DFT results

[r2SCAN with HSE06 band edges] Ba3ZnON2 [P4/mmm], lanthanum atom occupying a barium lattice site, site 2h at 0.5 0.5 0.28 (remark: further charges may be stable): transition level above valence band (+1/0) = 1.29 eV, transition level below conduction band (+1/0) = 0.00 eV